Computed values

| Crystal | Space group | System | Functional | Remark | Surface formation energy [J/m²] |
|---|---|---|---|---|---|
| ScSe | P63/mmc | (20-21) surface | r2SCAN | - | 0.9 |
| LaHfZr4GeNbO16 | P21 | (122) surface | r2SCAN | - | 1.3 |
| iridium (Ir) | R-3m | (11-20) slab, 10.8-Å-thick slab | HSE06 | doubtful: it includes the strain energy of another functional's geometry | 3.1 |
| Y5Al2Sb(001) slab | I4/mcm | terminated by half a plane of Sb, with 2 Y beneath | r2SCAN | - | 0.8 |